Calculated properties

HSEsol run on scheelite-type hafnium silicate finished: unit cell volume (24 atoms) = 228.0 Å³
PET-OMAD-S (machine-learned potential) run on SiO2 (silica) (space group C2221, No. 20) finished: unit cell volume (Z = 8) = 368.1 Å³
r2SCAN run on Pb5Si3 (space group P-43m, No. 215) finished: unit cell volume (8 atoms) = 261.6 Å³
r2SCAN run on Ba2SrFeN3 (space group P-1) finished: unit cell volume (Z = 10) = 1502 Å³
PBEsol run on CrFePt2 (space group Pmm2, No. 25) (remark: not the ground state; doubtful) finished: unit cell volume = 52.71 Å³, number of atoms in the cell = 4
SevenNet-0 (machine-learned potential) run on C6SnTi5 (space group C2/m, No. 12) finished: unit cell volume (24 atoms) = 258.4 Å³, volume per atom = 10.77 Å³
LDA run on Ag4GeSe2S2 (space group P-421m) finished: unit cell volume (Z = 2) = 372.5 Å³
PBEsol run on Li2WO4·H2O (space group P1, No. 1) finished: unit cell volume (Z = 1) = 121.8 Å³, volume per atom = 12.18 Å³
PET-OMAD-S (machine-learned potential) run on C5GePbSi4Sn (space group Cm, No. 8) finished: unit cell volume (24 atoms) = 330.6 Å³
PBE run on B2 TiNi (space group Pm-3m) finished: unit cell volume (2 atoms) = 27.26 Å³, volume per atom = 13.63 Å³
PBE run on Cu2Ge2La (space group I4/mmm, No. 139) finished: unit cell volume (Z = 2) = 184.3 Å³
r2SCAN run on SrCoGe3 (space group I4mm) finished: unit cell volume (10 atoms) = 187.6 Å³
r2SCAN+rVV10 run on Bi6O16P2Ti (space group C2, No. 5) finished: unit cell volume = 674.0 Å³, number of formula units Z = 2
PBE run on MgZn5Te6 (space group Pmm2) (remark: doubtful: the cell isn't fully relaxed) finished: unit cell volume (Z = 1) = 367.3 Å³, volume per atom = 30.61 Å³
HISS run on AlAs2Ga2InN2 (space group Pm, No. 6) finished: unit cell volume = 135.9 Å³, number of formula units Z = 1
PET-OMat-S (machine-learned potential) run on LaGaSe2 (space group Cm) finished: unit cell volume = 404.3 Å³, number of formula units Z = 4
BLYP run on Nb2RuTa2 (space group I4/mmm, No. 139) finished: unit cell volume = 179.5 Å³, number of atoms in the cell = 10, volume per atom = 17.95 Å³
r2SCAN run on BaGaIr2Si (space group P4/nmm, No. 129) finished: unit cell volume (10 atoms) = 191.6 Å³
vdW-DF-C09 run on MnRh2Lu (space group Fm-3m) finished: unit cell volume (16 atoms) = 252.8 Å³
r2SCAN+D4 run on Ge3Se2Te (space group P3m1, No. 156) finished: unit cell volume (Z = 1) = 148.4 Å³, volume per atom = 24.73 Å³
HSE06 run on CaI6K2Pb (space group Fm-3m, No. 225) finished: unit cell volume (40 atoms) = 1959 Å³
r2SCAN+D4 run on NaAl11O17 (sodium beta-alumina) (space group P63/mmc, No. 194) finished: unit cell volume (Z = 2) = 608.4 Å³, volume per atom = 10.49 Å³
HSE06 run on Ti2Ta2N3 (space group I4/mmm) finished: unit cell volume = 155.4 Å³, number of atoms in the cell = 14
r2SCAN run on Ru3RhAl4 (space group Fmmm) finished: unit cell volume (Z = 4) = 423.2 Å³